First-principles data

| Crystal | Symmetry | Theory | Result |
|---|---|---|---|
| Cr₃Co₆NiH₁₀ | C2/m, No. 12 | r2SCAN meta-GGA | modulus of rigidity (G) 81 GPa; elastic modulus (E) 204 GPa |
| Ni₇Ir | Fm3̄m, No. 225 | r2SCAN meta-GGA | modulus of rigidity (G) 101 GPa; elastic modulus (E) 261 GPa |
| NbFePt₄ | C2/m, No. 12 | r2SCAN meta-GGA | modulus of rigidity (G) 92.4 GPa; elastic modulus (E) 246 GPa; transverse contraction ratio 0.33; mass per unit volume 17 g/cm3; incompressibility K 245 GPa; universal anisotropy index A^U 1.0 |
| Sc₅As₄Te | Immm, No. 71 | r2SCAN meta-GGA | modulus of rigidity (G) 58.6 GPa; elastic modulus (E) 143 GPa; transverse contraction ratio 0.22; mass per unit volume 5.04 g/cm3; incompressibility K 86.4 GPa; universal anisotropy index A^U 0.39 |
| Mg2Pd2Si3 | C2/m | r2SCAN meta-GGA | modulus of rigidity (G) 44.3 GPa; elastic modulus (E) 118 GPa; transverse contraction ratio 0.33; mass per unit volume 5.17 g/cm3; incompressibility K 116 GPa; universal anisotropy index A^U 1.0 |
| Ag5AuF2 | I4/mmm | r2SCAN meta-GGA | modulus of rigidity (G) 11.8 GPa; elastic modulus (E) 34.3 GPa; transverse contraction ratio 0.45; mass per unit volume 10.5 g/cm3; incompressibility K 109 GPa; universal anisotropy index A^U 8.1 |
| BiSc4N3 | P63/mmc | r2SCAN meta-GGA | modulus of rigidity (G) 88.4 GPa; elastic modulus (E) 220 GPa; transverse contraction ratio 0.24; mass per unit volume 6.21 g/cm3; incompressibility K 142 GPa; universal anisotropy index A^U 0.11 |
| Pt₃Ge₂ | Cmcm, No. 63 | r2SCAN meta-GGA | modulus of rigidity (G) 54 GPa; elastic modulus (E) 149 GPa |